DFT results

tetragonal BaY2O2 in I4/mmm, #139 / DFT-r2SCAN / E_f -2.50 eV per atom
wurtzite-derived Mg2SbN3 in Cmc2_1, #36 / DFT-r2SCAN / E_f -0.53 eV per atom
orthorhombic Ba3Pd2Ag2 in Immm, #71 / PET-OMat-S (machine-learned potential) / E_f -0.40 eV per atom
trigonal KAgZrF6 in P312, #149 / DFT (LDA) (remark: doubtful: it includes the strain energy of another functional's geometry) / E_f -3.08 eV per atom
monoclinic La5Re2O12 in C2/m, #12 / DFT-r2SCAN / E_f -3.09 eV per atom
orthorhombic AgZnCl3 in Cmc2_1, #36 / r2SCAN+D3(BJ) / E_f -1.09 eV per atom
Rb2CaCdAs2 in P-4m2 / MS2 (remark: doubtful: it includes the strain energy of another functional's geometry) / E_f -0.69 eV per atom
Sc2NiRh3 in R-3m / DFT-r2SCAN / E_f -0.70 eV per atom